## orthorhombic Sr-Au-Al compound SrAuAl₂ (space group Cmcm)
DFT-r2SCAN results
energy above the convex hull: 66 meV atom⁻¹
energy of cohesion: 3.63 eV/atom
electronic DOS g(E_F): 0.54 per eV per atom
γ_band: 5.08 mJ/(mol K²)
mass per unit volume: 6.22 g/cc
formation energy E_f calculated with spin–orbit coupling (SOC): -0.548 eV/atom

## monoclinic Ni-Pd-Pt compound Ni₂PdPt₆ (space group C2/m)
DFT-r2SCAN results
energy above the convex hull: 5 meV atom⁻¹
energy of cohesion: 5.37 eV/atom
electronic DOS g(E_F): 0.77 per eV per atom
γ_band: 16.29 mJ/(mol K²)
mass per unit volume: 17.74 g/cc
formation energy E_f calculated with spin–orbit coupling (SOC): -0.084 eV/atom

## orthorhombic Co-Rh-Pd compound Co₂Rh₃Pd (space group Cmcm)
DFT-r2SCAN results
energy above the convex hull: 73 meV atom⁻¹
energy of cohesion: 4.93 eV/atom
electronic DOS g(E_F): 0.90 per eV per atom
γ_band: 12.66 mJ/(mol K²)
mass per unit volume: 11.08 g/cc

## tetragonal La-Co-Sn compound La₆Co₁₃Sn (space group I4/mcm)
DFT-r2SCAN results
energy above the convex hull: 11 meV atom⁻¹
energy of cohesion: 4.55 eV/atom
electronic DOS g(E_F): 0.62 per eV per atom
γ_band: 29.2 mJ/(mol K²)
mass per unit volume: 7.49 g/cc
formation energy E_f calculated with spin–orbit coupling (SOC): -0.135 eV/atom

## monoclinic V-Fe-Ga compound V₉Fe₃Ga₄ (space group Pm)
DFT-r2SCAN results
energy above the convex hull: 44 meV atom⁻¹
energy of cohesion: 4.41 eV/atom
electronic DOS g(E_F): 0.63 per eV per atom
γ_band: 23.8 mJ/(mol K²)
mass per unit volume: 7.24 g/cc

## MoFeGa (space group P-62m)
DFT-r2SCAN results
energy above the convex hull: 186 meV atom⁻¹
energy of cohesion: 4.35 eV/atom
electronic DOS g(E_F): 0.44 per eV per atom
γ_band: 3.12 mJ/(mol K²)
mass per unit volume: 8.97 g/cc

## hexagonal Zr-Fe-Sn compound Zr₅FeSn₃ (space group P6₃/mcm)
DFT-r2SCAN results
energy above the convex hull: 26 meV atom⁻¹
energy of cohesion: 5.31 eV/atom
electronic DOS g(E_F): 0.59 per eV per atom
γ_band: 12.51 mJ/(mol K²)
mass per unit volume: 7.55 g/cc
formation energy E_f calculated with spin–orbit coupling (SOC): -0.542 eV/atom

## orthorhombic Co-Pd-Pt compound Co₂PdPt (space group Cmmm)
DFT-r2SCAN results
energy above the convex hull: 53 meV atom⁻¹
energy of cohesion: 4.85 eV/atom
electronic DOS g(E_F): 0.73 per eV per atom
γ_band: 6.92 mJ/(mol K²)
mass per unit volume: 13.15 g/cc
formation energy E_f calculated with spin–orbit coupling (SOC): -0.042 eV/atom

## cubic scandium gallium nitride Sc₃GaN (space group Pm3̄m)
DFT-r2SCAN results
energy above the convex hull: 0.0 meV atom⁻¹
energy of cohesion: 5.23 eV/atom
electronic DOS g(E_F): 0.44 per eV per atom
γ_band: 5.15 mJ/(mol K²)
mass per unit volume: 4.35 g/cc

## orthorhombic lanthanum platinum silicide La₂PtSi (space group Amm2)
DFT-r2SCAN results
energy above the convex hull: 25 meV atom⁻¹
energy of cohesion: 5.57 eV/atom
electronic DOS g(E_F): 0.45 per eV per atom
γ_band: 4.28 mJ/(mol K²)
mass per unit volume: 8.02 g/cc
formation energy E_f calculated with spin–orbit coupling (SOC): -1.012 eV/atom

## tetragonal Pd-Cu-Al compound PdCu₂Al₃ (space group P4/mmm)
DFT-r2SCAN results
energy above the convex hull: 28 meV atom⁻¹
energy of cohesion: 4.22 eV/atom
electronic DOS g(E_F): 0.22 per eV per atom
γ_band: 3.18 mJ/(mol K²)
mass per unit volume: 6.52 g/cc

## Sc6SnTe5 (space group C2/m)
r2SCAN+rVV10 results
energy above the convex hull: 52 meV atom⁻¹
energy of cohesion: 4.67 eV/atom
electronic DOS g(E_F): 0.58 per eV per atom
γ_band: 16.4 mJ/(mol K²)
mass per unit volume: 5.63 g/cc
formation energy E_f calculated with spin–orbit coupling (SOC): -1.225 eV/atom

## YRu2IrC (space group P4/mmm)
DFT-r2SCAN results
energy above the convex hull: 92 meV atom⁻¹
energy of cohesion: 6.60 eV/atom
electronic DOS g(E_F): 0.33 per eV per atom
γ_band: 3.90 mJ/(mol K²)
mass per unit volume: 11.54 g/cc
formation energy E_f calculated with spin–orbit coupling (SOC): -0.292 eV/atom

## orthorhombic lanthanum cerium silicide LaCeSi₃ (space group Cmcm)
DFT-r2SCAN results
energy above the convex hull: 16 meV atom⁻¹
energy of cohesion: 5.12 eV/atom
electronic DOS g(E_F): 0.53 per eV per atom
γ_band: 6.30 mJ/(mol K²)
mass per unit volume: 5.34 g/cc

## tetragonal LaRh₂AsP (space group P4/nmm)
DFT-r2SCAN results
energy above the convex hull: 66 meV atom⁻¹
energy of cohesion: 5.39 eV/atom
electronic DOS g(E_F): 0.48 per eV per atom
γ_band: 5.65 mJ/(mol K²)
mass per unit volume: 8.40 g/cc

## cubic titanium platinum aluminum nitride Ti₃PtAl₂N (space group Fd3̄m)
DFT-r2SCAN results
energy above the convex hull: 0.0 meV atom⁻¹
energy of cohesion: 5.75 eV/atom
electronic DOS g(E_F): 0.38 per eV per atom
γ_band: 6.30 mJ/(mol K²)
mass per unit volume: 7.06 g/cc
formation energy E_f calculated with spin–orbit coupling (SOC): -1.226 eV/atom